{"formula": "TaNbAs2O10", "sg": "Amm2", "xc": "HISS", "transverse elastic wave velocity in the polycrystal [km s⁻¹]": 2.989, "elastic Debye temperature θ_D [K]": 409.4}